Calculated properties

With r2SCAN meta-GGA, we obtain for Mg2V2O7 (C2/m) a bulk modulus of 114 GPa.

Calculations on Al2 Ti5 Zn1 (I4/mmm, tetragonal) with r2SCAN meta-GGA yield a bulk modulus of 91 GPa.

Calculations on Mo2NiSi2 (P4/mbm) with HSE06 hybrid DFT yield a bulk modulus of 242 GPa.

Calculations on Ba1 Ge2 O6 Zn1 (R-3, rhombohedral) (in the SrZnGe2O6 lattice) with rigid-ion Morse (force field) yield a bulk modulus of 123 GPa.